Calculated properties

Crystal, Space group, Theory, Result
K₆Li₃Al₃Sb₂As₄, C2/c, r2SCAN+rVV10, volume of the conventional unit cell 1887 Å³; number of atoms in the cell 72
Rb2Ga2As2O7, P-3m1, r²SCAN, volume of the conventional unit cell (Z = 1) 236.6 Å³; volume per atom 18.20 Å³